{"formula": "Ba4Ga2Te2S5", "sg": "P4/mbm", "case": "at 600 K", "xc": "r2SCAN+rVV10", "heat-carrier mean free path (median) [nm]": 17, "median group velocity of heat-carrying phonons [km/s]": 2.1, "median lifetime of the phonons responsible for heat conduction [ps]": 6.8}
{"formula": "Sr6MgRu2O12", "sg": "C2/m", "case": "at 600 K", "xc": "DFT (r2SCAN)", "heat-carrier mean free path (median) [nm]": 13, "median group velocity of heat-carrying phonons [km/s]": 3.3, "median lifetime of the phonons responsible for heat conduction [ps]": 4.0}
{"formula": "CdCl2-type NiO₂", "case": "at 300 K", "xc": "r2SCAN+U+rVV10", "heat-carrier mean free path (median) [nm]": 200, "median group velocity of heat-carrying phonons [km/s]": 5.4, "median lifetime of the phonons responsible for heat conduction [ps]": 28}
{"formula": "Ho₂O₂S", "sg": "P3̄m1, no. 164", "case": "at 600 K", "xc": "DFT (r2SCAN)", "heat-carrier mean free path (median) [nm]": 27, "median group velocity of heat-carrying phonons [km/s]": 2.6, "median lifetime of the phonons responsible for heat conduction [ps]": 10}
{"formula": "Ni2WSe4", "sg": "I-42m", "case": "at 600 K", "xc": "r2SCAN+rVV10", "heat-carrier mean free path (median) [nm]": 15, "median group velocity of heat-carrying phonons [km/s]": 1.6, "median lifetime of the phonons responsible for heat conduction [ps]": 8.0}
{"formula": "In₂Ca₃As₄", "sg": "Pnnm, no. 58", "case": "at 300 K", "xc": "r2SCAN+rVV10", "heat-carrier mean free path (median) [nm]": 23, "median group velocity of heat-carrying phonons [km/s]": 2.3, "median lifetime of the phonons responsible for heat conduction [ps]": 9.3}
{"formula": "PdAs₂O₆", "sg": "P3̄1m, no. 162", "case": "at 600 K", "xc": "DFT (r2SCAN)", "heat-carrier mean free path (median) [nm]": 32, "median group velocity of heat-carrying phonons [km/s]": 3.6, "median lifetime of the phonons responsible for heat conduction [ps]": 8.3}
{"formula": "Bi₂Ge₃Se₆", "sg": "R3m, no. 160", "case": "at 300 K", "xc": "r2SCAN+rVV10", "heat-carrier mean free path (median) [nm]": 6.8, "median group velocity of heat-carrying phonons [km/s]": 1.3, "median lifetime of the phonons responsible for heat conduction [ps]": 5.8}
{"formula": "CeNa₂K₂O₄", "sg": "C2/m, no. 12", "case": "at 300 K", "xc": "DFT (r2SCAN)", "heat-carrier mean free path (median) [nm]": 29, "median group velocity of heat-carrying phonons [km/s]": 2.9, "median lifetime of the phonons responsible for heat conduction [ps]": 9.0}
{"formula": "GaBa₂SbO₆", "sg": "Fm3̄m, no. 225", "case": "at 600 K", "xc": "DFT (r2SCAN)", "heat-carrier mean free path (median) [nm]": 8.6, "median group velocity of heat-carrying phonons [km/s]": 3.3, "median lifetime of the phonons responsible for heat conduction [ps]": 3.3}
{"formula": "FeLaN₂", "sg": "P3₁21, no. 152", "case": "at 300 K", "xc": "DFT (r2SCAN)", "heat-carrier mean free path (median) [nm]": 93, "median group velocity of heat-carrying phonons [km/s]": 3.0, "median lifetime of the phonons responsible for heat conduction [ps]": 31}
{"formula": "Co₂Na₃SbO₆", "sg": "C2/m, no. 12", "case": "at 300 K", "xc": "r2SCAN+U", "heat-carrier mean free path (median) [nm]": 30, "median group velocity of heat-carrying phonons [km/s]": 3.5, "median lifetime of the phonons responsible for heat conduction [ps]": 7.7}
{"formula": "FeMgGeO₄", "sg": "Imma, no. 74", "case": "at 600 K", "xc": "r2SCAN+U", "heat-carrier mean free path (median) [nm]": 35, "median group velocity of heat-carrying phonons [km/s]": 4.0, "median lifetime of the phonons responsible for heat conduction [ps]": 7.2}
{"formula": "BN", "sg": "P6̄m2, no. 187", "case": "at 600 K", "xc": "r2SCAN+rVV10", "heat-carrier mean free path (median) [nm]": 31, "median group velocity of heat-carrying phonons [km/s]": 11, "median lifetime of the phonons responsible for heat conduction [ps]": 2.6}
{"formula": "LuOI", "sg": "P4/nmm, no. 129", "case": "at 300 K", "xc": "r2SCAN+rVV10", "heat-carrier mean free path (median) [nm]": 7.6, "median group velocity of heat-carrying phonons [km/s]": 2.3, "median lifetime of the phonons responsible for heat conduction [ps]": 3.9}
{"formula": "MgMnIn4S8", "sg": "R3m", "case": "at 600 K", "xc": "DFT (r2SCAN)", "heat-carrier mean free path (median) [nm]": 63, "median group velocity of heat-carrying phonons [km/s]": 2.8, "median lifetime of the phonons responsible for heat conduction [ps]": 20}